Crystal  Symmetry  Theory  Result
La<sub>2</sub>MgPd<sub>3</sub>Zn<sub>4</sub>  P-4m2  r²SCAN  elastic constant (C11) 102 GPa; elastic constant (C12) 68.9 GPa; elastic constant (C13) 74.0 GPa; elastic constant (C33) 121 GPa; elastic constant (C44) 33.1 GPa; elastic constant (C66) 20.5 GPa
Hf<sub>3</sub>Pd<sub>12</sub>Cu  P4/mmm  r²SCAN  absorption of a small sphere in water (400 to 700 nm) 8.6 μm²/μm³; absorption of a small sphere in water (700 to 1350 nm) 4.0 μm²/μm³